First-principles data

| crystal | space group | functional | enthalpy of formation [eV atom⁻¹] | lab value |
|---|---|---|---|---|
| tetragonal Ge1 O6 Pb2 Ti1 | I4mm | HSE06 | -1.88 | - |
| CuSe | P4/nmm | r²SCAN+rVV10 | -0.12 | CuSe (α, P63/mmc): formation enthalpy = -39.5 kJ/mol (298.15 K, direct synthesis calorimetry) |
| hexagonal Be1 Ge1 Sr1 | P63/mmc | r2SCAN | -0.45 | - |
| monoclinic F4 Fe1 O4 P2 | C2 | r²SCAN+U | -2.52 | - |